Compound & Space group & Method & Splitting of the top two valence bands [eV] \\
\hline
CsNaPo & P4/nmm & r2SCAN+rVV10 & 0.00 \\
C$_7$H$_{16}$F$_3$NO$_3$S & P-1, no. 2 & r2SCAN+rVV10 & 0.07 \\
Ag2HgSiSe2S2 & Fmm2 & r²SCAN & 0.46 \\
C$_2$H$_{10}$O$_3$S & P2$_1$/c, no. 14 & r2SCAN+rVV10 & 0.00 \\
Ba2TaN3 & Cmce & r²SCAN & 0.01 \\
ZnGeAsP & I2$_1$2$_1$2$_1$, no. 24 & r²SCAN & 0.01 \\
Li$_2$Sr$_2$ZrS$_5$ & C2/m, no. 12 & r²SCAN & 0.15 \\
K4HfSe4 & P42/nmc & r2SCAN+rVV10 & 0.05 \\
NaAcOCl$_2$ & P4/nmm, no. 129 & r²SCAN & 0.00 \\
Cs$_2$HgBr$_2$F$_2$ & I4/mmm, no. 139 & r2SCAN+rVV10 & 0.51 \\
Sr2GeO4 & Pnma & r²SCAN & 0.00 \\
SrB$_2$Se$_6$ & Cmce, no. 64 & r2SCAN+rVV10 & 0.26 \\
Fr2USe4 & No. 139 & r2SCAN+rVV10 & 0.00 \\
Cs$_3$RbAu$_2$H$_6$ & P-3m1, no. 164 & r2SCAN+rVV10 & 0.38 \\
Tl$_4$I$_3$F & Immm, no. 71 & r2SCAN+rVV10 & 0.55 \\
C16H26N2S2 & P-1 & r2SCAN+rVV10 & 0.20 \\